First-principles data

Formula  Space group  Theory  Result
monoclinic plutonium niobium oxide PuNbO₄  C2/c  DFT-r2SCAN  calculated energy gap 0.73 eV
cubic magnesium indium sulfide MgIn₅S₈  F4̄3m  phonons alone in r2SCAN, at 300 K  conduction-electron mean free path at room temperature calculated with r2SCAN plus any correction for spin-orbit interaction 4.2 nm; r2SCAN electron-phonon resistivity at room temperature, SOC-corrected where applicable 97.12 μΩ·cm
orthorhombic aluminum germanide Al₅Ge  Cmmm  DFT-r2SCAN  CIELAB lightness L* 96; CIELAB a* (+ red, − green) 0.00; CIELAB b* -1; CIELAB chroma C* 1
monoclinic copper chromium hafnium sulfide CuCrHfS₄  Cm  DFT-r2SCAN  elastic tensor component C44 48.5 GPa; elastic tensor component C55 18.5 GPa; elastic tensor component C66 19.0 GPa; elastic tensor component C15 6.8 GPa; elastic tensor component C25 4.7 GPa; elastic tensor component C35 -9.5 GPa